First-principles data

formula  space group  system  theory  remark  midgap formation energy [eV]
K3BAs2  C2/c  interstitial H, in the growth that favours it most  r²SCAN+rVV10 with HSE06 band edges  -  1.24
orthorhombic Ba3 S2 Se5 Th1  Imm2  V<sub>Ba</sub> defect, under growth conditions most conducive to the defect, on the 2a site at (0, 0, 0)  r²SCAN+rVV10 with HSE06 band edges  -  0.93
tetragonal barium zirconate  I4/mcm  V<sub>Ba</sub> defect, optimal growth conditions for forming the defect  r²SCAN with HSE06 band edges  -  0.36
NdOCl  P4/nmm  Cl vacancy, in the growth that favours it most  r²SCAN with HSE06 band edges  further charges may be stable  -1.17
zircon-type holmium arsenate  -  Ho<sub>i</sub> defect, optimal growth conditions for forming the defect  r²SCAN with HSE06 band edges  -  4.53
La4Si2O7S3  I41/amd  Al on Si's site, in the growth that favours it most  r²SCAN with HSE06 band edges  further charges may be stable  -0.59
monoclinic Cs1 Ga1 Se3  P2<sub>1</sub>/c  I<sub>Se</sub> defect, 4e (0.5, 0.67, 0.69), under optimal growth conditions for forming this defect  r²SCAN+rVV10 with HSE06 band edges  further charges may be stable  1.71
triclinic As2 Li1 Nb1 O7  P1  V<sub>O</sub> defect, under growth conditions most conducive to the defect, on the 1a site at (0.96, 0.01, 0.64)  r²SCAN with HSE06 band edges  From another starting structure this defect rearranged the whole cell, so a lower form exists, its energies are upper limits, and its levels may be wrong  0.82
Rb2Hg2SnTe4  C2/m  Li on Hg's site, in the growth that favours it most  r²SCAN+rVV10 with HSE06 band edges  further charges may be stable  -0.09
AlN  Fm-3m  Si on Al's site, in the growth that favours it most  r²SCAN with HSE06 band edges  -  2.01
orthorhombic Ba2 Ga1 Te5 Y1  Cmc2<sub>1</sub>  K<sub>Ba</sub> defect, under growth conditions most conducive to the defect, on the 4a site at (0, 0.13, 0.36)  r²SCAN+rVV10 with HSE06 band edges  further charges may be stable  0.55
zirconium nickel tin half-Heusler  -  V<sub>Sn</sub> defect, optimal growth conditions for forming the defect  r²SCAN with HSE06 band edges  further charges may be stable  3.51
orthorhombic Cd4 Se1 Te3  Pmm2  F<sub>Te</sub> defect, growth environment most conducive to this defect, lattice site 1c (0.5, 0, 0.26)  r²SCAN+rVV10 with HSE06 band edges  -  1.09
B4C  Cm  Cl on C's site, site 2a at 0.57 0 0.92, in the growth that favours it most  r²SCAN with HSE06 band edges  further charges may be stable  7.64
orthorhombic As4 Fe1  C222<sub>1</sub>  Te<sub>As</sub> defect, growth environment most conducive to this defect, lattice site 8c (0.18, 0.19, 0.62)  r²SCAN with HSE06 band edges  -  0.47
monoclinic Cd1 Hg1 O2  C2/m  In<sub>Cd</sub> defect, atomic chemical potentials pinned by the products of host decomposition  r²SCAN with HSE06 band edges  The perfect crystal gains by a distortion that a defect or a carrier set off in another calculation, so it is probably unstable at 0 K, and these numbers are for the undistorted form  -0.49
rhombohedral Ca1 F1 N1 Sr1  R3m  V<sub>N</sub> defect, optimal growth conditions for forming the defect  r²SCAN with HSE06 band edges  further charges may be stable  0.80
monoclinic Ag2 Al2 S1 Te3  C2  Cr<sub>Al</sub> defect, optimal growth conditions for forming the defect  r²SCAN+rVV10 with HSE06 band edges  -  1.08
B3 beryllium telluride  -  I<sub>Te</sub> defect, optimal growth conditions for forming the defect  r²SCAN with HSE06 band edges  further charges may be stable  1.37
rhombohedral lanthanum aluminate  R-3c  Sm<sub>La</sub> defect, optimal growth conditions for forming the defect  r²SCAN with HSE06 band edges  -  0.21
MgSiAsP  I212121  Al on Si's site, in the growth that favours it most  r²SCAN with HSE06 band edges  -  0.60
monoclinic Ag2 In2 S3 Se1  C2  In<sub>Ag</sub> defect, optimal growth conditions for forming the defect  r²SCAN+rVV10 with HSE06 band edges  further charges may be stable  0.68
monoclinic As2 Ba1  Pc  Sn<sub>As</sub> defect, under growth conditions most conducive to the defect, on the 2a site at (0.9, 0.35, 0.71)  r²SCAN+rVV10 with HSE06 band edges  -  1.05
cubic B6 O13 Zn4  I-43m  Li<sub>Zn</sub> defect, optimal growth conditions for forming the defect  r²SCAN with HSE06 band edges  further charges may be stable  0.23